First-principles data

According to r2SCAN+U, perovskite samarium manganite (at 300 K) has a median MFP of heat-carrying phonons of 41 nm, a median v_g of heat-carrying phonons of 3.0 km/s and a thermal-conductivity-weighted median phonon lifetime of 13 ps.

According to r2SCAN+rVV10, rhombohedral Ba3S6ScY (R-3c) (at 600 K) has a median MFP of heat-carrying phonons of 15 nm, a median v_g of heat-carrying phonons of 2.5 km/s and a thermal-conductivity-weighted median phonon lifetime of 5.5 ps.

At the DFT (r2SCAN) level, hexagonal Ce3CuS7Si (P63) (at 600 K) shows a median MFP of heat-carrying phonons of 31 nm, a median v_g of heat-carrying phonons of 2.5 km/s and a thermal-conductivity-weighted median phonon lifetime of 7.8 ps.

According to DFT (r2SCAN), hexagonal yttrium orthoscandate (YScO3) (P63cm) (at 300 K) has a median MFP of heat-carrying phonons of 69 nm, a median v_g of heat-carrying phonons of 3.9 km/s and a thermal-conductivity-weighted median phonon lifetime of 18 ps.

According to DFT (r2SCAN), CeMnAsO (P4/nmm) (at 300 K) has a median MFP of heat-carrying phonons of 33 nm, a median v_g of heat-carrying phonons of 2.3 km/s and a thermal-conductivity-weighted median phonon lifetime of 15 ps.

At the r2SCAN+U level, HoCrO3 (Pnma) (at 600 K) shows a median MFP of heat-carrying phonons of 37 nm, a median v_g of heat-carrying phonons of 3.1 km/s and a thermal-conductivity-weighted median phonon lifetime of 11 ps.

According to r2SCAN+rVV10, rhombohedral ordered Ga0.8Al0.2Sb (R3m) (at 300 K) has a median MFP of heat-carrying phonons of 590 nm, a median v_g of heat-carrying phonons of 2.2 km/s and a thermal-conductivity-weighted median phonon lifetime of 280 ps.

At the DFT (r2SCAN) level, nordenskiöldine (B2CaO6Sn) (at 600 K) shows a median MFP of heat-carrying phonons of 21 nm, a median v_g of heat-carrying phonons of 3.5 km/s and a thermal-conductivity-weighted median phonon lifetime of 5.1 ps.